Q: What does r2SCAN give for Sr2Au [Pnnm]?
A: The unit cell volume is 249.8 Å³ and the number of formula units Z is 2.

Task: estimate the PBEsol result for LaRu2GeSi [I4mm].
Answer: unit cell volume 178.2 Å³ and number of atoms in the cell 10

Q: What does HSE06 give for Al2TeO6 [P-31m]?
A: The unit cell volume (9 atoms) is 82.80 Å³.

Q: What does LAK give for FeB-type YPt [Pnma]?
A: The unit cell volume (8 atoms) is 184.4 Å³.

Q: What does LDA give for CaSrZr2O6 [P4/mmm]?
A: The unit cell volume (10 atoms) is 136.2 Å³ and the volume per atom is 13.62 Å³.

Q: What does PBEsol give for Rh4NiAu [P4/mmm]?
A: The unit cell volume (6 atoms) is 81.69 Å³ and the volume per atom is 13.61 Å³.

Q: What does PBEsol give for copper(I) chromite (CuCrO2) [C2/m]?
A: The unit cell volume (Z = 2) is 84.30 Å³.

Task: estimate the SCAN+rVV10 result for Ti2NbMo5 [I4/mmm].
Answer: unit cell volume (Z = 2) 251.1 Å³

Task: estimate the r2SCAN+rVV10 result for Ca5Al2Bi6 [Pbam].
Answer: unit cell volume 792.2 Å³, number of formula units Z 2 and volume per atom 30.47 Å³

Q: What does PET-OMat-S (machine-learned potential) give for Y3PdCu2 [P4/mmm]?
A: The unit cell volume (6 atoms) is 127.3 Å³ and the volume per atom is 21.21 Å³.

Q: What does optPBE-vdW give for Cu3In3SiSe8 [P-4]?
A: The unit cell volume is 388.5 Å³ and the number of atoms in the cell is 15.

Q: What does PET-OMat-S (machine-learned potential) give for In4B2N4AsP [Cm]?
A: The unit cell volume is 357.2 Å³, the number of atoms in the cell is 24 and the volume per atom is 14.88 Å³.